When InNb3 (P4/mmm) is calculated with r²SCAN, the imaginary dielectric function ε2 (interband only) at 0.5 eV is 54, the imaginary dielectric function ε2 (interband only) at 0.75 eV is 49, the imaginary dielectric function ε2 (interband only) at 1 eV is 46, the imaginary dielectric function ε2 (interband only) at 1.25 eV is 43, the imaginary dielectric function ε2 (interband only) at 1.5 eV is 35 and the imaginary dielectric function ε2 (interband only) at 2 eV is 30.
When francisite-type BiCu3O8Se2Br is calculated with r2SCAN+U+rVV10, the magnetization M is 0.20 Bohr magnetons per atom.
We ran r²SCAN on Cu2SrCaMg2Si2N6 (C2) and found that its hole effective mass (harmonic mean over directions) is 6.152 m0.
When Pnnm FeSe2(010) on Fddd Ag2SeO4(011) is calculated with r2SCAN+rVV10, the W_sep is 0.84 J/m^2, the closest atomic contact across the interface is 2.11 angstrom and the interface dipole is -0.47 eV.
We ran r²SCAN on Ga2Ni3La (P6/mmm) and found that its bulk modulus is 125 GPa.
When La12Si5Bi (Immm) is calculated with r²SCAN, the DOS at the Fermi level (SOC included) is 0.68 per eV per atom.
We ran r²SCAN on Zn4ZrY (Pmmm) and found that its bandwidth of hyperbolic dispersion is 0.00 eV and its absorptive part ε2 of the interband dielectric function averaged from 800 to 2500 nm is 27.
We ran r2SCAN+rVV10 on MnY6Te2 (P-62m) and found that its plasma frequency ωp is 1.79 eV, its rms Fermi velocity ⟨v_F²⟩^(1/2) is 2.55 ×10⁵ m/s, its product of resistivity and mean free path is 44.0 ×10⁻¹⁶ Ω m², its smallest intraband plasma frequency is 1.43 eV, its ħω_p (max) is 2.34 eV and its ρ × λ (best axis) is 27.4 ×10⁻¹⁶ Ω m².
When YbRbBr3 (Pnma) is calculated with r2SCAN+rVV10, the B/G is 2.15, the speed of sound (longitudinal) is 2.78 km/s, the transverse sound velocity is 1.49 km/s, the mean acoustic wave velocity is 1.66 km/s, the Debye temperature (ΘD) is 153 K and the minimal lattice thermal conductivity (k_min) is 0.30 W/mK.
We ran r²SCAN on the Zr_{Si}–C_{O} complex in quartz (SiO2) (P3221) (remark: the host may rearrange around C_O–Zr_Si(+1)) and found that its binding energy of the complex (energy cost of separating the pair) for C_{O}⁺¹ + Zr_{Si}⁰ ⇌ (C_{O}–Zr_{Si})⁺¹ is 1.06 eV.
When B on Si's site next to Te on Si's site in diamond cubic Si (Fd-3m) is calculated with HSE06, the binding energy of the complex (energy cost of separating the pair) for Fermi level at the valence band maximum is 0.92 eV, the binding energy of the complex (energy cost of separating the pair) for Fermi level in the middle of the gap is 0.92 eV, the binding energy of the complex (energy cost of separating the pair) for Fermi level at the conduction band minimum is 0.48 eV and the binding energy of the complex (energy cost of separating the pair) for neutral pair from neutral constituents is 1.62 eV.
When FeNaFr2F6 (Fm-3m) is calculated with r2SCAN+U, the average QTAIM charge of Fr is 0.94 e, the average QTAIM charge of Na is 0.92 e, the average QTAIM charge of Fe is 2.12 e and the average QTAIM charge of F is -0.82 e.
We ran r²SCAN on Co2Ge3 (C2/c) and found that its G-modulus is 66.7 GPa, its E-modulus is 171 GPa, its Poisson's ratio (μ) is 0.28, its density is 7.61 g/cm^3, its bulk modulus −V(∂P/∂V) is 126 GPa and its universal anisotropy is 1.2.
When the point defect Bi_{Ca} in Bi2CaO4 (C2/m) (in the growth that favours it most) is calculated with r2SCAN with HSE06 band edges (remark: further charges may be stable), the formation energy (charge +3, Fermi level at VBM) is -3.96 eV, the formation energy (charge +2, Fermi level at VBM) is -2.72 eV and the formation energy (charge +1, Fermi level at VBM) is -1.73 eV.
When SnRb2O2 (P212121) is calculated with HSEsol, the theoretical Eg^dir is 2.97 eV, the theoretical band gap including spin-orbit coupling is 2.97 eV, the density is 4.50 g/cm^3 and the E_compound − E_competing phases is -13 meV atom⁻¹.
We ran r²SCAN on CaSeO4 (Cmce) and found that its stiffness coefficient c11 is 146 GPa, its stiffness coefficient c12 is 17.4 GPa, its stiffness coefficient c13 is 43.1 GPa, its stiffness coefficient c22 is 131 GPa, its stiffness coefficient c23 is 36.0 GPa and its stiffness coefficient c33 is 146 GPa.
We ran r2SCAN+rVV10 on ordered W0.5Mo0.5SeS (P3m1) (at 600 K) and found that its lattice thermal conductivity (kL) is 27 W/mK, its lattice thermal conductivity without isotope scattering is 29 W/mK, its lattice thermal conductivity including grain-boundary scattering (100 nm grains) is 14 W/mK, its lattice component of thermal diffusivity is 13 mm²/s, its volumetric heat capacity at constant volume is 2.08 MJ/(m³ K) and its heat-capacity-weighted anharmonic linewidth-to-frequency ratio in percent is 0.48.
We ran r²SCAN on ordered TbTe0.5S0.5 (R3m) and found that its mean atomic volume is 25.1 Å^3/atom.
When Fe3P (I-4) is calculated with r²SCAN, the magnetization M is 1.74 Bohr magnetons per atom. In experiments on it, the saturation moment per atom is 1.35 μB.
When the point defect Vac_{W}⁰ in W2N (P63/mmc) (24-atom cell, W-rich) is calculated with HSE06 (remark: doubtful: it includes the strain energy of another functional's geometry), the formation enthalpy is 2.46 eV.
When a neutral Hf vacancy (site 2 of 2) in Hf4ZrSe10 (C2/m) (45-atom cell) is calculated with rVV10 (remark: doubtful: the cell, or its vacuum, may be too small for this result), the total spin moment per cell is 0.385 μB and the maximum local spin moment is 0.041 μB.
When PtBiBa2O6 (Fm-3m) is calculated with r²SCAN, the mean atomic volume is 15.0 Å^3/atom.
We ran r²SCAN on the (100) surface of RbAg2AsS4 (I-42m) and found that its E_surf is 0.18 J/m^2.
We ran r2SCAN with HSE06 band edges on the point defect B_{i} in γ-BiB3O6 (remark: further charges may be stable) and found that its charge-state transition level (+3/+1) referenced to the VBM is 3.55 eV.